Computed values

Within r²SCAN, ScPd4CuGa2 in P4/mmm is found to have a G of 31.4 GPa, a Young's modulus of 88.2 GPa, a Poisson's ratio σ of 0.41, a mass density of 9.45 g cm⁻³, a bulk modulus under hydrostatic loading of 155 GPa and a universal anisotropy index A^U of 6.6. Within r²SCAN, CrRuZn2 in P4mm is found to have an atomic volume of 13 Å^3/atom. LiCeTeSe in R3m was studied in r2SCAN+rVV10, where its ΔE_hull equals 26 meV/atom, its atomisation energy per atom equals 4.49 eV/atom, its mass density equals 5.28 g cm⁻³ and its formation energy E_f calculated with spin–orbit coupling (SOC) equals -1.694 eV/atom. Within r2SCAN+rVV10, the C20H24N2O14Rb2(1-11) surface in P-1 (terminated by H (out of HO2), with O (out of HO), half a layer of H, HO, H (out of HO), 2 O (out of HO2) and H beneath) is found to have an offset of the empty surface band minimum below the bulk CBM of 0.11 eV and a direction-averaged surface stress (tensile positive) of 0.2 N/m. Within r²SCAN, Pd12CuSn3 in P4/mmm is found to have a Pd-4d N(EF) per eV per Pd atom of 0.73, a Cu-3d N(EF) per eV per Cu atom of 0.46, a Sn-5s N(EF) per eV per Sn atom of 0.14 and a Sn-5p N(EF) per eV per Sn atom of 0.26. Within r2SCAN+U+rVV10, the C6H12N2NiO6(101) surface in P21 (terminated by H (out of CH), with OH3 (out of CONH3), H, half a layer of H, H, CN (out of CONH3), CN, CH, 2 H, C (out of CH) and Ni beneath, from the bulk band edges) is found to have an E_vac − E_CBM of 1.6 eV. Within r2SCAN+U, CrTi6O12 in P-1 (remark: without LO-TO splitting) is found to have an ω_max(Γ) of 738 cm^-1. Within r²SCAN, MnFe3As4 in Pm is found to have a Mn 3d electron count per atom (filled states) of 5.7, a normalized first moment of the occupied Mn 3d projected density of states about EF of -2.98 eV, a Fe 3d electron count per atom (filled states) of 6.8, a normalized first moment of the occupied Fe 3d projected density of states about EF of -2.48 eV, an As 4s electron count per atom (filled states) of 1.7 and a normalized first moment of the occupied As 4s projected density of states about EF of -11.83 eV. NaLiPr2Te4 in P2/m was studied in r2SCAN+rVV10, where its hole effective mass perpendicular to the bc plane equals 0.30 m_e, its effective mass of holes in the c direction equals 1.5 m_e and its m*h,b equals 1.5 m_e. BaAgVS4 in P21/m was studied in r2SCAN+rVV10 shifted to the HSE06 gap, where its calculated absorption onset energy minus bandgap equals 0.37 eV, its energy at which direct absorption first reaches 10 per micrometre equals 2.31 eV, its direct absorption coefficient at 589 nm equals 0.00 per μm and its ideal solar cell efficiency η (thickness L = 0.5 μm, direct absorption) equals 14.9 %. Within r2SCAN+SOC, La4TiO4Se4 in C2/m (remark: The undoped crystal's own electrons and holes change the coefficient by 10 μV/K or more up to 10¹⁸ per cm³ at 600 K and up to 10¹⁹ at 900 K, and the second set's often at heavier doping and lower temperature too. Those values, of which some even have their sign reversed, hang on the gap, and on giving electrons and holes the same relaxation time. r2SCAN usually makes a gap too narrow. HSE06 gives these bands a gap of 1.42 eV) is found to have an intrinsic thermopower along the most conductive direction at 600 K of -695 μV/K, an intrinsic thermopower along the most conductive direction at 900 K of -462 μV/K, an intrinsic thermopower along the second most conductive direction at 600 K of 780 μV/K, an intrinsic thermopower along the second most conductive direction at 900 K of 559 μV/K, an intrinsic Seebeck coefficient along the least conductive principal axis at 600 K of 707 μV/K and an intrinsic Seebeck coefficient along the least conductive principal axis at 900 K of 530 μV/K. Within r²SCAN, LaCu2GaP in I4mm is found to have an average Bader volume of La of 21.0 Å³, an average Bader volume of Cu of 14.2 Å³, an average Bader volume of Ga of 16.7 Å³ and an average Bader volume of P of 20.2 Å³. Within r2SCAN+rVV10, C14H20O4 in P-1 is found to have a stiffness matrix element C44 of 4.3 GPa, a stiffness matrix element C55 of 3.6 GPa, a stiffness matrix element C66 of 9.0 GPa, a stiffness matrix element C14 of -1.0 GPa, a stiffness matrix element C15 of -0.7 GPa and a stiffness matrix element C16 of -1.1 GPa. Within r²SCAN, SmZrF7 in P21 is found to have a √⟨u²⟩ per Cartesian component for Sm at 0 K of 0.032 angstrom, a √⟨u²⟩ per Cartesian component for Zr at 0 K of 0.035 angstrom and a √⟨u²⟩ per Cartesian component for F at 0 K of 0.072 angstrom. MnPS4 in P-1 was studied in HSE06, where its calculated energy band gap equals 1.1 eV. Sc2Rh4GaSn in R-3m was studied in r²SCAN, where its average Bader volume of Sc equals 9.6 Å³, its average Bader volume of Rh equals 19.0 Å³, its average Bader volume of Ga equals 13.2 Å³ and its average Bader volume of Sn equals 16.8 Å³.